Simulation summary

| Formula | Space group | Functional | Calculated bandgap energy [eV] |
|---|---|---|---|
| Ga4Mn3CaO12 | Im-3, #204 | hybrid DFT (HSE06) | 0.0 |